Computed values

Formula; Symmetry; Method; Result
SnCuO2; P4mm; PBE+D3(BJ); "cell volume 60.20 Å³; number of formula units Z 1"
Ag8S; Immm; GGA-PBEsol; "cell volume 331.6 Å³; number of formula units Z 2"
Sc2AlIn3N6; C2/m; SevenNet-l3i5 (machine-learned potential); volume of the unit cell (Z = 2) 284.0 Å³
Sc6In2O; Fm-3m; r²SCAN; "unit-cell volume 724.3 Å³; number of formula units Z 4; volume per atom 20.12 Å³"
SbSe5; P2/m; DFT-LDA; "unit cell volume 140.5 Å³; number of atoms in the cell 6"
WMo3N4; P-6m2; DFT-LDA; "volume of the conventional unit cell 78.00 Å³; number of formula units Z 1; volume per atom 9.750 Å³"
Al4TeSe2S; Pm; HSE06+D3(BJ); "volume of the conventional unit cell 197.4 Å³; number of atoms in the cell 8"
NbW; I41/amd; MS2; "cell volume (8 atoms) 132.4 Å³; volume per atom 16.55 Å³"